With r2SCAN, we obtain for Nb₃Cr₈Al (R3m, No. 160) a volume of the conventional unit cell (hexagonal axes, Z = 3) of 484.6 Å³ and a volume per atom of 13.46 Å³. Calculations on Ta2Ti (I4/mmm) with PBEsol yield a volume of the conventional unit cell (6 atoms) of 103.5 Å³. With r2SCAN, we obtain for MgPt (P4/mmm, No. 123) a volume of the conventional unit cell of 30.90 Å³, a number of atoms in the cell of 2 and a volume per atom of 15.45 Å³. Calculations on LiNbO3-type ZnGeO₃ with HSE06 yield a volume of the conventional unit cell (hexagonal axes) of 283.9 Å³ and a number of atoms in the cell of 30.